Calculated properties

Within DFT-r2SCAN, tin selenide (P213, cubic) is found to have a volume of the conventional unit cell of 235.5 Å³ and a number of atoms in the cell of 8. La2CuSiN4 (P1, triclinic) was studied in DFT-r2SCAN, where its volume of the conventional unit cell equals 1190 Å³ and its number of atoms in the cell equals 80. Within MS0, Na2CdSiSe4 (I-42m, tetragonal) is found to have a volume of the conventional unit cell of 446.5 Å³ and a number of formula units Z of 2. AcNiO2F (I4/mcm, tetragonal) was studied in r²SCAN+U, where its volume of the conventional unit cell equals 257.0 Å³ and its number of formula units Z equals 4. Within r²SCAN+rVV10, Sn3Sb8 (R-3m, rhombohedral) is found to have a volume of the conventional unit cell (hexagonal axes) of 979.1 Å³ and a number of formula units Z of 3. Zr3Pt2P4 (P-3m1, trigonal) was studied in DFT-r2SCAN, where its volume of the conventional unit cell (Z = 1) equals 160.5 Å³. Er2CoB6 (P4/mbm, tetragonal) was studied in DFT-r2SCAN, where its volume of the conventional unit cell equals 186.1 Å³ and its number of atoms in the cell equals 18. Sb4AlNAs4 (I-4) was studied in DFT-PBEsol, where its volume of the conventional unit cell equals 472.5 Å³ and its number of atoms in the cell equals 20. CsGeBr3 (Pnma) was studied in DFT-PBEsol, where its volume of the conventional unit cell (Z = 4) equals 660.8 Å³. CaZrTi2O7 (C2) was studied in DFT-r2SCAN, where its volume of the conventional unit cell equals 310.8 Å³, its number of atoms in the cell equals 22 and its volume per atom equals 14.13 Å³. InGaAlTe4 (I-4) was studied in PET-OMAD-S (machine-learned potential), where its volume of the conventional unit cell equals 456.8 Å³ and its number of formula units Z equals 2. Within DFT-r2SCAN, CdAl4P4Se (R3m, rhombohedral) is found to have a volume of the conventional unit cell (hexagonal axes, 30 atoms) of 655.0 Å³. gamma-lithium boron nitride was studied in DFT-PBE, where its volume of the conventional unit cell equals 461.8 Å³, its number of formula units Z equals 8 and its volume per atom equals 9.620 Å³. SrZnCo(PO4)2 (P-1) was studied in r²SCAN+U, where its volume of the conventional unit cell (Z = 2) equals 309.1 Å³. Rb3As7 (Cc, monoclinic) was studied in r²SCAN+rVV10, where its volume of the conventional unit cell (Z = 4) equals 1318 Å³ and its volume per atom equals 32.95 Å³. Within r²SCAN+rVV10, SbPSe3 (Pnma, orthorhombic) is found to have a volume of the conventional unit cell of 497.0 Å³ and a number of formula units Z of 4. Within r²SCAN+rVV10, silver iodide (P63mc, hexagonal) is found to have a volume of the conventional unit cell (Z = 4) of 254.3 Å³ and a volume per atom of 31.79 Å³. beta-TaNO was studied in DFT (LDA), where its volume of the conventional unit cell equals 125.1 Å³ and its number of atoms in the cell equals 12. Within DFT-r2SCAN, 3R-silver indium oxide is found to have a volume of the conventional unit cell (hexagonal axes) of 177.7 Å³, a number of formula units Z of 3 and a volume per atom of 14.81 Å³. Within MACE-MPA-0 (machine-learned potential), Ti2MoRu (P4/mmm, tetragonal) is found to have a volume of the conventional unit cell of 60.94 Å³ and a number of atoms in the cell of 4. LaBiAl2O6 (P4/mmm, tetragonal) was studied in DFT-r2SCAN, where its volume of the conventional unit cell (Z = 1) equals 107.2 Å³. Within DFT (LDA), YScGaN3 (P3m1) is found to have a volume of the conventional unit cell of 68.19 Å³, a number of formula units Z of 1 and a volume per atom of 11.37 Å³. Al3GaSe6 (R3, rhombohedral) was studied in MACE-MPA-0+D3(BJ) (machine-learned potential), where its volume of the conventional unit cell (hexagonal axes) equals 612.3 Å³ and its number of formula units Z equals 3. Na2SiTe4 (P-1, triclinic) was studied in DFT-r2SCAN, where its volume of the conventional unit cell (Z = 2) equals 515.3 Å³. Within PET-OMat-S (machine-learned potential), HfCoGa5 (P4/mmm, tetragonal) is found to have a volume of the conventional unit cell (7 atoms) of 113.4 Å³. Mn5Co (P-62m, hexagonal) was studied in DFT-PBEsol, where its volume of the conventional unit cell (Z = 1) equals 61.16 Å³. Ca2Ce3PuN6 (C2/m) was studied in DFT-r2SCAN, where its volume of the conventional unit cell (Z = 2) equals 380.4 Å³. Co4CuIn (F-43m, cubic) was studied in MACE-MPA-0 (machine-learned potential), where its volume of the conventional unit cell (Z = 4) equals 311.4 Å³ and its volume per atom equals 12.98 Å³. YAgIn2 (I4/mmm, tetragonal) was studied in DFT-r2SCAN, where its volume of the conventional unit cell (Z = 4) equals 368.0 Å³. Within DFT-PBEsol, ZnCdGe2P4 (I-4, tetragonal) is found to have a volume of the conventional unit cell (16 atoms) of 335.4 Å³. silicon carbide (P-4m2, tetragonal) was studied in PET-OMat-S (machine-learned potential), where its volume of the conventional unit cell (Z = 4) equals 86.23 Å³. TiSiN2O (Cc, monoclinic) was studied in DFT (LDA), where its volume of the conventional unit cell (20 atoms) equals 277.4 Å³.